RbBaFe2Cl8 (C2/m) by r2SCAN+U+rVV10 => zz component of the Rb electric-field-gradient tensor in its principal axis system -4.58 ×10²¹ V/m², EFG asymmetry (Rb) 0.38, magnitude of the Rb quadrupole coupling constant 14.8 MHz, highest zero-field quadrupole resonance frequency of the Rb nuclei 7.57 MHz, zz component of the Ba electric-field-gradient tensor in its principal axis system -13.0 ×10²¹ V/m², EFG asymmetry (Ba) 0.15
rhombohedral Ti2V3C5 (R-3m) by r²SCAN => ΔHf -0.72 eV/atom